| Formula | Symmetry | Case | Theory | Remark | Result |
|---|---|---|---|---|---|
| PbAl2O4 | Ama2 | - | DFT-r2SCAN | - | formation energy -2.71 eV per atom |
| Y3Sc2Al3O12 | Ia-3d | - | DFT-r2SCAN | - | formation energy -3.71 eV per atom |
| Co$_{2}$FeY | R$\bar{3}$m | - | DFT-r2SCAN | - | EFG tensor eigenvalue V$_{zz}$ for Co 4.68 ×10²¹ V/m²; electric field gradient asymmetry η at the cobalt nucleus 0.40; Co quadrupolar coupling magnitude 47.5 MHz; highest nuclear quadrupole resonance frequency of cobalt 10.0 MHz |
| Al$_{2}$FeRh$_{3}$ | P4/mmm | -1.5% uniaxial strain along [100] | DFT-HSE06 | - | atomic volume 13.2 Å³ per atom |
| AuBr$_{4}$Tl | C2/m | -1.5% biaxial strain in the (010) plane | CAM-B3LYP | - | calculated energy band gap 3.95 eV |
| Sr2BiV3O11 | P-1 | holes | HSE06 + SOC | The holes are so heavy that they may hop rather than move in bands, which the calculation assumes | thermoelectric power at 300 K and a carrier density of 1e+18 cm⁻³ 685 uV/K; thermoelectric power at 300 K and a carrier density of 1e+19 cm⁻³ 486 uV/K; thermoelectric power at 300 K and a carrier density of 1e+20 cm⁻³ 288 uV/K; thermoelectric power at 300 K and a carrier density of 1e+21 cm⁻³ 88 uV/K |
| K3NaAg2H6 | P-3m1 | - | DFT-r2SCAN | - | atomic volume 19.2 Å³ per atom |
| ordered Hg$_{0.25}$Zn$_{0.75}$S | Pmn2$_{1}$ | - | DFT-r2SCAN | signs depend on the cell's orientation | r$_{33}$^ion -1.60 pm/V; r$_{13}$^ion 1.09 pm/V; r$_{51}$^ion 0.92 pm/V; r$_{23}$^ion 0.94 pm/V; r$_{42}$^ion 0.83 pm/V |